Compound; Space group; Method; Result
CdZn2P2; P-42m, no. 111; PET-OMat-S (machine-learned potential); "conventional cell volume 206.5 Å³; number of formula units Z 2"
MAX-phase Ta2GaC; -; LDA; "conventional cell volume 109.7 Å³; number of atoms in the cell 8; volume per atom 13.71 Å³"